First-principles data

Compound  Symmetry  System  Theory  Remark  Result  observed
Cd₂Cl₃F  C2/m, No. 12  -  r²SCAN+rVV10  -  electron effective mass me* at 6° from c 0.41 m0; effective mass of electrons along the crystallographic b axis 0.42 m0; electron effective mass at 6° from the normal to the bc plane 0.49 m0  -
TiRhAs  Pnma, No. 62  negative charge carriers (e⁻)  r²SCAN with spin–orbit coupling  The undoped crystal's own electrons and holes change the coefficient by 10 μV/K or more up to 10²⁰ per cm³ at 300 K, up to 10²¹ at 600 K and up to 10²¹ at 900 K, and the second set's often at heavier doping and lower temperature too. Those values, of which some even have their sign reversed, hang on the overlap, and on giving electrons and holes the same relaxation time. r2SCAN can close a real gap. HSE06 gives these bands no gap  Seebeck coefficient (1e+18 cm⁻³ doping, 300 K) 25 μV/K; Seebeck coefficient (1e+19 cm⁻³ doping, 300 K) 23 μV/K; Seebeck coefficient (1e+20 cm⁻³ doping, 300 K) 6 μV/K; Seebeck coefficient (1e+21 cm⁻³ doping, 300 K) -28 μV/K  -
Y₄Ni₂Zn₃  Cmmm, No. 65  double counting: fixed, bands: r2scan, kelvin: 600  r²SCAN+DMFT at 600 K with a fixed double counting, paramagnetic  -  paramagnetic DMFT band gap 0.0 eV; DFT+DMFT mass enhancement factor 1.03; γ per formula unit (DMFT) 14.6 mJ/(mol K²); DMFT long-time local moment along one axis in the paramagnetic state, maximum over sites 0.03 μB; maximum root-mean-square z component of the instantaneous local moment in DMFT 0.95 μB  -
Xe  Fmmm  -  HSE06+BSE  -  binding energy Eb of the lowest-energy direct exciton 1.738 eV; spectral position of the lowest-energy bright exciton 5.609 eV; onset of the high-absorption region (α ≥ 10/μm) 5.405 eV; optical reflectivity at a wavelength of 589 nm 4.829 %; optical constant n at 589 nm 1.563  Xe (solid, Fm-3m): exciton binding energy 1.02 eV (depends on the exciton model applied), refractive index 1.485 (at 589 nm, 80 K)
MgHgI₂  -  (11-20) thin film, thickness: approx. 8 Å, indexing: ordered cell  HSE06+D3(BJ)  -  calculated band gap 2.5 eV  -
PtSeTe on Mo0.25W0.75Se2  -  -  r²SCAN+rVV10 with HSE06 band edges  -  conduction band offset Ec(PtSeTe) − Ec(Mo₀.₂₅W₀.₇₅Se₂) -0.153 eV  -
Ti₂TcGa  P4/mmm, No. 123  -  r²SCAN  -  ħω_p (intraband, unscreened) 3.04 eV; lowest unscreened intraband plasma energy over electric-field directions 2.91 eV; first (lowest) plasmon energy 15.90 eV; absorptance averaged over the solar spectrum in the opaque limit 45 %; visible transmittance T_vis at a film thickness of 10 nm 14 %; hyperbolic bandwidth 0.00 eV  -
orthorhombic perovskite YCoO₃  -  valence-band holes  r²SCAN+U with spin–orbit coupling  The holes are so heavy that they may hop rather than move in bands, which the calculation assumes  Seebeck coefficient (1e+18 cm⁻³ doping, 300 K) 841 μV/K; Seebeck coefficient (1e+19 cm⁻³ doping, 300 K) 643 μV/K; Seebeck coefficient (1e+20 cm⁻³ doping, 300 K) 444 μV/K; Seebeck coefficient (1e+21 cm⁻³ doping, 300 K) 248 μV/K  -